Calculated properties

r2SCAN predicts that Sc5Si2Te2 (Cmce, No. 64) has a cell volume of 771.5 Å³ and a number of formula units Z of 4. MS-B86bl gives AlSiO3 (P-31m, No. 162) a cell volume of 109.8 Å³ and a number of atoms in the cell of 10. r2SCAN gives KNa2AuO2 (Pnnm, No. 58) a cell volume (12 atoms) of 214.4 Å³. PBE predicts that LiAg2Ge (Fm-3m) has a cell volume of 266.1 Å³ and a number of atoms in the cell of 16. PBEsol predicts that CePt2Si2 (P4/nmm, No. 129) has a cell volume of 172.6 Å³ and a number of formula units Z of 2. LDA gives Nb3CoAl3Ga2 (P-62m, No. 189) (remark: doubtful) a cell volume (9 atoms) of 132.9 Å³ and a volume per atom of 14.76 Å³. PBEsol gives Zr2NiAsP (P63/mmc, No. 194) a cell volume (10 atoms) of 163.4 Å³. HSE06 predicts that MnFe4Co2Pd (I4/mmm, No. 139) has a cell volume of 208.9 Å³ and a number of atoms in the cell of 16. r2SCAN gives CuNb2AsS2 (R3m, No. 160) a cell volume (hexagonal axes) of 304.2 Å³ and a number of atoms in the cell of 18. r2SCAN predicts that Cs2NiCrS4 (C2, No. 5) has a cell volume (16 atoms) of 451.0 Å³ and a volume per atom of 28.19 Å³. SCAN gives LaMnSi3 (I4mm, No. 107) a cell volume (Z = 2) of 178.7 Å³ and a volume per atom of 17.87 Å³. r2SCAN+U+rVV10 gives Fe2SnCl8 (C2/m, No. 12) a cell volume (22 atoms) of 613.8 Å³.